{"compound": "cinnabar-type CdTe", "space_group": "P3121", "system": "+1% [1-100] uniaxial strain, lateral dimensions fixed", "method": "HSE06", "lowest Γ-point phonon frequency excluding acoustic modes (imaginary reported as negative) [cm^-1]": 24.05}
{"compound": "InAl3AsP3", "space_group": "Amm2", "method": "r²SCAN", "lowest Γ-point phonon frequency excluding acoustic modes (imaginary reported as negative) [cm^-1]": 62.12}
{"compound": "La2PtPdP2", "space_group": "P-6m2", "system": "under biaxial strain of -2% in the (0001) plane", "method": "PET-OMat-S (machine-learned potential)", "lowest Γ-point phonon frequency excluding acoustic modes (imaginary reported as negative) [cm^-1]": 31.38}
{"compound": "CuO", "space_group": "P42/mmc", "system": "in the AgO lattice", "method": "BEEF-vdW", "lowest Γ-point phonon frequency excluding acoustic modes (imaginary reported as negative) [cm^-1]": 88.93}
{"compound": "ordered HfSe1.5Te0.5", "space_group": "P3m1", "system": "uniaxial strain ε = -1.5% along [1-100]", "method": "r²SCAN+D3(BJ)", "lowest Γ-point phonon frequency excluding acoustic modes (imaginary reported as negative) [cm^-1]": 19.87}
{"compound": "Cs3K2AuSb2", "space_group": "R-3m", "system": "under biaxial strain of -1.2% in the (0001) plane", "method": "PBEsol", "lowest Γ-point phonon frequency excluding acoustic modes (imaginary reported as negative) [cm^-1]": 37.06, "one-third of the trace of the high-frequency dielectric tensor": 7.444, "orientationally averaged refractive index in the long-wavelength limit": 2.728}
{"compound": "SnTe", "space_group": "Pnma", "method": "r²SCAN", "lowest Γ-point phonon frequency excluding acoustic modes (imaginary reported as negative) [cm^-1]": 28.69}
{"compound": "Cs2NaAlH6", "space_group": "Fm-3m", "method": "LDA", "lowest Γ-point phonon frequency excluding acoustic modes (imaginary reported as negative) [cm^-1]": 85.26, "one-third of the trace of the high-frequency dielectric tensor": 4.066, "orientationally averaged refractive index in the long-wavelength limit": 2.017, "refractive index difference n_e − n_o": 0.000}